Formula, Symmetry, Functional, Result
Ge2F2IBr, Cc, r²SCAN+rVV10, conventional cell volume 572.4 Å³; number of atoms in the cell 24
Rb2Zn2OSe2, C2/m, DFT (r2SCAN), volume of the unit cell (14 atoms) 336.7 Å³
orthorhombic Re3B, Cmcm, DFT (PBE), conventional cell volume (Z = 4) 200.3 Å³
LaMo2P2, I4/mmm, DFT (r2SCAN), cell volume V 190.4 Å³; number of formula units Z 2
tetragonal Cd2TeS, P-4m2, r²SCAN+rVV10, conventional cell volume 118.2 Å³; number of atoms in the cell 4; volume per atom 29.54 Å³
orthorhombic LiPb2F5, Cmc21, r²SCAN+rVV10, cell volume V 473.3 Å³; number of atoms in the cell 32
tetragonal Mg2CoPN4, I-42m, MACE-MPA-0 (machine-learned potential), unit cell volume 176.3 Å³; number of formula units Z 2; volume per atom 11.02 Å³
tetragonal NbCr2, I41/amd, PET-OMat-S (machine-learned potential), unit cell volume (12 atoms) 168.0 Å³; volume per atom 14.00 Å³
orthorhombic NbMo, Cmmm, DFT (PBE), unit cell volume (4 atoms) 67.22 Å³; volume per atom 16.80 Å³
FeNiB2, P21/m, DFT (PBEsol), unit-cell volume 61.91 Å³; number of atoms in the cell 8
wurtzite boron phosphide, -, hybrid DFT (HSE06), volume of the conventional unit cell (Z = 2) 46.14 Å³
tetragonal Ni4Se3O, I-42m, HISS, unit cell volume (Z = 2) 254.1 Å³; volume per atom 15.88 Å³
orthorhombic Y3Ge3H2, Cmcm, r²SCAN+rVV10, unit cell volume 549.4 Å³; number of formula units Z 4
monoclinic TlSr2BiS4, P2/c, r²SCAN+rVV10, unit cell volume 432.0 Å³; number of formula units Z 2
Hf4GeC2S, P-6m2, rMS-RPBEl, unit-cell volume 122.4 Å³; number of formula units Z 1
defect chalcopyrite CdIn2Te4, I-4, r²SCAN+D4, cell volume 499.2 Å³; number of formula units Z 2
BeMgSn2As4, I-42m, DFT (r2SCAN), cell volume V 395.7 Å³; number of formula units Z 2
tetragonal Rb2CdGeTe4, I-42m, PET-OMAD-S (machine-learned potential), cell volume (Z = 2) 547.7 Å³
SiGeO4, F-43m, SevenNet-0 (machine-learned potential), volume of the conventional unit cell 459.1 Å³; number of formula units Z 4; volume per atom 19.13 Å³
BaSi, Cmcm, DFT (LDA), unit cell volume 234.8 Å³; number of formula units Z 4; volume per atom 29.35 Å³
monoclinic LuB12H12, C2/c, DFT (r2SCAN), cell volume V 999.0 Å³; number of atoms in the cell 100
KNaIn2I2Br2, P2/m, DFT (LDA), volume of the unit cell (8 atoms) 273.0 Å³
orthorhombic Ca2CdAs2, Cmc21, DFT (PBE), unit cell volume (Z = 4) 517.6 Å³
LiAgSe, P4/nmm, DFT (PBEsol), unit cell volume (6 atoms) 103.6 Å³